{"formula": "orthorhombic Au5 Ca1 Zn2", "sg": "Immm", "xc": "r2SCAN meta-GGA", "real part ε1 of the complex permittivity for 633 nm light": -16, "dielectric loss factor ε″ at 633 nm wavelength": 14}
{"formula": "Fm-3m SrSe(100) on P-3m1 BaMg2Bi2(0001)", "xc": "r2SCAN+rVV10 with HSE06 band edges", "VBO (SrSe relative to BaMg₂Bi₂) [eV]": -2.03, "CBO (SrSe relative to BaMg₂Bi₂) [eV]": 0.341}
{"formula": "Mo₅Si₃ contact to c-BN(001)", "xc": "r2SCAN with HSE06 band edges", "remark": "this method failed its lab check", "n-type SBH [eV]": 3.06, "p-type SBH [eV]": 2.72}
{"formula": "Sr3W2O9", "sg": "C2/c", "case": "electrons", "xc": "HSE06+SOC", "Seebeck coefficient α for a doping density of 1e+18/cm³ at 900 K [μV/K]": -703, "Seebeck coefficient α for a doping density of 1e+19/cm³ at 900 K [μV/K]": -505, "Seebeck coefficient α for a doping density of 1e+20/cm³ at 900 K [μV/K]": -312, "Seebeck coefficient α for a doping density of 1e+21/cm³ at 900 K [μV/K]": -152}